crystal	symmetry	system	method	remark	result
Cu6Se8SnW	F-43m	Gd_Cu, in the growth that favours it most	r²SCAN with HSE06 band edges	further charges may be stable	defect formation energy E^f for a mid-gap Fermi level 1.87 eV
Cu5S2Cl3	C2	wavelength: 555, thickness: 200	PBEsol	-	polarization-dependent reflectance difference (555 nm) 3 points